Calculated properties

We ran HSE06 on HfPt2Ni [I4/mmm] and found that its bulk modulus K is 228 GPa.
We ran r²SCAN+rVV10 with HSE06 band edges on the R-3m NaTlO2(10-14)/P42/mnm tin dioxide (110) heterojunction, lattice match 2 and found that its valence-band offset (film minus the substrate) is 0.517 eV and its conduction-band offset (film minus the substrate) is -0.509 eV.
When n-type carriers in NbSe2Br2 [P-1] is calculated with HSE06 + spin-orbit coupling, the thermopower at 900 K for a doping level of 1e+18 cm⁻³ is -734 μV/K, the thermopower at 900 K for a doping level of 1e+19 cm⁻³ is -536 μV/K, the thermopower at 900 K for a doping level of 1e+20 cm⁻³ is -338 μV/K and the thermopower at 900 K for a doping level of 1e+21 cm⁻³ is -143 μV/K.
We ran r²SCAN + spin-orbit coupling on In3AsSe3 [Pmn21] (remark: The undoped crystal's own electrons and holes change the coefficient by 10 μV/K or more up to 10¹⁸ per cm³ at 600 K and up to 10¹⁹ at 900 K, and the second set's often at heavier doping and lower temperature too. Those values, of which some even have their sign reversed, hang on the gap, and on giving electrons and holes the same relaxation time. r2SCAN usually makes a gap too narrow. HSE06 gives these bands a gap of 1.01 eV) and found that its thermopower S (undoped, c direction, 300 K) is -823 μV/K, its thermopower S (undoped, c direction, 600 K) is -430 μV/K and its thermopower S (undoped, c direction, 900 K) is -309 μV/K.
We ran r2SCAN on Cs3LuSb2O6 [P-3m1] and found that its electron effective mass in the ab plane is 1.2 m0 and its effective mass of electrons along the crystallographic c axis is 2.0 m0.
We ran r2SCAN on MgZnSn [P63mc] and found that its bulk modulus K is 56 GPa.
We ran r2SCAN on Hf4Fe3Pd [Pmmm] and found that its orbital-resolved DOS at EF for Hf 5d (eV⁻¹ per Hf atom) is 0.39, its orbital-resolved DOS at EF for Fe 3d (eV⁻¹ per Fe atom) is 0.55 and its orbital-resolved DOS at EF for Pd 4d (eV⁻¹ per Pd atom) is 0.18.
We ran r2SCAN on Mn2CoGa3 [P4/mmm] and found that its ρ_calc is 7.88 g/cc, its energy above the convex hull of competing phases is 31 meV per atom, its E_coh per atom is 3.49 eV/atom and its density of states at the Fermi energy is 0.35 per eV per atom.
When SrAg2GeSe4 [I222] is calculated with r²SCAN+rVV10, the electric field gradient (EFG) Vzz at germanium nuclei is 1.52 ×10²¹ V/m², the germanium electric field gradient (EFG) asymmetry parameter is 0.13, the magnitude of the Ge quadrupole coupling constant is 7.22 MHz, the highest-frequency Ge NQR line is 1.20 MHz, the electric field gradient (EFG) Vzz at selenium nuclei is 29.0 ×10²¹ V/m² and the selenium electric field gradient (EFG) asymmetry parameter is 0.58.
We ran r²SCAN+rVV10 on HoBiTe3 [R3m] and found that its bulk modulus K is 30 GPa.
We ran r2SCAN on TaAl2 [Immm] and found that its volume is 16.2 Å³ per atom.
When n-type carriers in Ge2SiS4 [P21/c] is calculated with r²SCAN + spin-orbit coupling, the thermopower at 900 K for a doping level of 1e+18 cm⁻³ is -746 μV/K, the thermopower at 900 K for a doping level of 1e+19 cm⁻³ is -547 μV/K, the thermopower at 900 K for a doping level of 1e+20 cm⁻³ is -350 μV/K and the thermopower at 900 K for a doping level of 1e+21 cm⁻³ is -155 μV/K.
When Y5InGe2 [I4/mcm] is calculated with r2SCAN, the ρ_calc is 5.48 g/cc.
We ran r2SCAN on alpha-molybdenum disilicide and found that its plasma energy is 2.32 eV, its vF,rms is 6.36 ×10⁵ m/s, its product of electrical resistivity ρ and carrier mean free path λ is 58.8 ×10⁻¹⁶ Ω m², its lowest plasma frequency ωp is 2.15 eV, its maximum plasma energy ħω_p is 2.64 eV and its ρλ along the most favorable axis is 50.1 ×10⁻¹⁶ Ω m².
We ran r²SCAN+U on Na3LiNiSeO6 [C2] and found that its electron density-of-states effective mass is 0.36 m0, its conduction-band effective DOS at 300 K is 5.4e+18 cm⁻³, its energy of the next same-spin conduction band above the lowest conduction band is 1.94 eV, its exchange splitting between the conduction band minima of the two spin channels is 0.08 eV, its hole mass is 8.3 m0 and its DOS effective mass m*_DOS (holes) is 12 m0.
When Y3Pt2Ag3 [P-62m] is calculated with SevenNet-0 (machine-learned potential), the heat of formation is -0.77 eV/atom.